Computed values

PET-OMAD-S (machine-learned potential) predicts that CaMg5Y4 (P4/mmm, No. 123) has a unit-cell volume of 271.6 Å³, a number of atoms in the cell of 10 and a volume per atom of 27.16 Å³.
PBEsol predicts that neodymium copper oxide (Nd2CuO4) (I4/mmm, No. 139) has a unit cell volume of 177.9 Å³ and a number of atoms in the cell of 14.
r²SCAN gives NaTaN2 (P2/c, No. 13) a unit cell volume (Z = 2) of 95.52 Å³.
PBEsol predicts that SbAlP2 (R3m, No. 160) has a volume of the unit cell (hexagonal axes) of 303.3 Å³ and a number of formula units Z of 3.
r²SCAN gives Hg6Cd2Se3STe4 (Pm, No. 6) a unit cell volume of 511.0 Å³ and a number of formula units Z of 1.
PBEsol gives SnGe3 (C2/m, No. 12) a volume of the unit cell of 411.7 Å³, a number of formula units Z of 4 and a volume per atom of 25.73 Å³.
PBEsol predicts that CaVAsO6 (P312, No. 149) has a volume of the conventional unit cell (Z = 1) of 105.8 Å³.
LDA gives SnSi2O6 (C222, No. 21) a cell volume of 287.1 Å³, a number of formula units Z of 2 and a volume per atom of 15.95 Å³.
r2SCAN+U gives Bi2FeGaO6 (R3, No. 146) a unit cell volume (hexagonal axes) of 371.1 Å³ and a number of formula units Z of 3.
r2SCAN+D3(BJ)-ATM gives zinc(II) sulfide (ZnS) (P3m1, No. 156) a volume of the conventional unit cell (44 atoms) of 851.5 Å³.
r2SCAN+rVV10 gives Sn5SbSe7 (Cmcm) a volume of the unit cell of 1384 Å³, a number of atoms in the cell of 52 and a volume per atom of 26.62 Å³.
r²SCAN predicts that Ba2Ag3In5 (P-4m2, No. 115) has a volume of the unit cell of 279.1 Å³ and a number of formula units Z of 1.
r²SCAN predicts that ScAgAlSn (Pmmm) has a conventional cell volume (Z = 1) of 77.57 Å³.
r²SCAN gives SrNi2Ga2 (I4/mmm, No. 139) a unit cell volume of 181.3 Å³ and a number of atoms in the cell of 10.
PET-OMat-S (machine-learned potential) gives Hf3SnO8 (P-43m, No. 215) a cell volume (12 atoms) of 134.8 Å³.
BEEF-vdW predicts that Co2WSiGe (Cmcm, No. 63) has a cell volume (Z = 4) of 261.4 Å³.
r2SCAN+U gives manganese(III) sulphate (Mn2(SO4)3) (P2_1/c, No. 14) a unit cell volume (Z = 4) of 822.1 Å³.
r²SCAN predicts that TiRhIrIn (I-4m2, No. 119) has a unit cell volume (Z = 2) of 124.6 Å³.
PBEsol predicts that La6InGe2 (P-62m, No. 189) has a unit cell volume (Z = 1) of 263.8 Å³.
r²SCAN predicts that Cu5V2O10 (P21/c) has a cell volume (68 atoms) of 796.3 Å³ and a volume per atom of 11.71 Å³.
r²SCAN gives EuCa3Zn2 (P4mm, No. 99) a unit cell volume (6 atoms) of 184.2 Å³.
PET-OMat-S (machine-learned potential) predicts that NbWMo (Fmm2, No. 42) has a unit cell volume (Z = 4) of 199.9 Å³ and a volume per atom of 16.66 Å³.
HSE06 gives SbRuF6 (R-3, No. 148) (remark: doubtful: it relaxed to a cell whose proportions differ from the given one's by over 8%) a unit cell volume (hexagonal axes, Z = 3) of 399.8 Å³.
r2SCAN+U predicts that KCuNiF6 (Ima2, No. 46) has a cell volume of 517.3 Å³ and a number of formula units Z of 4.